Simulation summary

HSE06 run on Ag2BeSiSe4 (I-4) finished: volume of the unit cell (16 atoms) = 358.7 Å³
HSE06 run on CuSr (P63/mmc, hexagonal) finished: volume of the unit cell (8 atoms) = 257.9 Å³, volume per atom = 32.24 Å³
rev-vdW-DF2 run on AgScTe2 (P-3m1, trigonal) finished: volume of the unit cell (Z = 1) = 103.5 Å³
PET-OMat-S (machine-learned potential) run on NiZnTe (F-43m) finished: volume of the unit cell = 217.1 Å³, number of atoms in the cell = 12
HSE06 run on GaAgSeS (Cc, monoclinic) finished: volume of the unit cell (Z = 4) = 373.9 Å³, volume per atom = 23.37 Å³
r2SCAN run on K2PdSi5S12 (P4/n) finished: volume of the unit cell = 2154 Å³, number of atoms in the cell = 80, volume per atom = 26.93 Å³
PBEsol run on WSiC2 (P3m1, trigonal) finished: volume of the unit cell (Z = 4) = 183.4 Å³
HSE06 run on Cs2TeCl4Br2 (I4/mmm) finished: volume of the unit cell (18 atoms) = 652.5 Å³
LDA run on C6H8N3S5Re (P-1, triclinic) finished: volume of the unit cell = 563.7 Å³, number of formula units Z = 2
r2SCAN run on WCo4Pd5 (Cmmm) finished: volume of the unit cell (20 atoms) = 268.2 Å³, volume per atom = 13.41 Å³
PET-MAD-S 1.6 (machine-learned potential) run on WNbTa2O6 (Cm, monoclinic) finished: volume of the unit cell = 226.0 Å³, number of formula units Z = 2, volume per atom = 11.30 Å³
LDA run on Ti2HfMoSi4 (Pmm2) (remark: doubtful: it relaxed to a cell whose proportions differ from the given one's by over 8%) finished: volume of the unit cell (8 atoms) = 116.9 Å³, volume per atom = 14.61 Å³
r²SCAN+rVV10 run on Sn2Ag3Si3P6 (I-43m, cubic) finished: volume of the unit cell = 1113 Å³, number of atoms in the cell = 56
r²SCAN+U run on FeNa2GeF6 (P1, triclinic) finished: volume of the unit cell = 134.6 Å³, number of atoms in the cell = 10, volume per atom = 13.46 Å³
r2SCAN run on Zn3RaCs2F12 (R-3m, rhombohedral) finished: volume of the unit cell (hexagonal axes) = 896.4 Å³, number of formula units Z = 3
HSE06 run on BiMgRb (P4/nmm, tetragonal) finished: volume of the unit cell = 216.4 Å³, number of atoms in the cell = 6, volume per atom = 36.07 Å³